{"formula": "GdCu2O4", "sg": "I41/a", "xc": "PBEsol", "remark": "other calculations of this phase find no net moment", "magnetic moment per formula unit [μB]": 7.88}
{"formula": "V2MnIr2Ru", "sg": "I4mm", "xc": "WC", "remark": "another spin order may be lower", "magnetic moment per formula unit [μB]": 3.72}
{"formula": "SrMg2(PO4)2", "sg": "P-3", "xc": "r2SCAN", "magnetic moment per formula unit [μB]": 0.00}
{"formula": "RbZnP", "sg": "P63/mmc", "xc": "r2SCAN", "magnetic moment per formula unit [μB]": 0.00}
{"formula": "Na(ClO4)He4", "sg": "F-43m", "xc": "PBE0", "magnetic moment per formula unit [μB]": 0.00}
{"formula": "Ca4Bi2O9", "sg": "P-3c1", "xc": "r2SCAN+rVV10", "magnetic moment per formula unit [μB]": 0.00}
{"formula": "Rh6BiAs4", "sg": "P-6m2", "xc": "r2SCAN", "magnetic moment per formula unit [μB]": 0.00}
{"formula": "Se2S", "sg": "P3m1", "xc": "rev-vdW-DF2", "magnetic moment per formula unit [μB]": 0.00}
{"formula": "LaAl47Si16", "sg": "I4/mmm", "xc": "r2SCAN", "magnetic moment per formula unit [μB]": 0.00}
{"formula": "LaScS3", "sg": "Pnma", "xc": "r2SCAN", "magnetic moment per formula unit [μB]": 0.00}
{"formula": "FePtNiCu", "sg": "I-4m2", "xc": "r2SCAN", "magnetic moment per formula unit [μB]": 4.15}
{"formula": "CdMnSe2", "sg": "Cm", "xc": "revTPSS", "magnetic moment per formula unit [μB]": 0.00}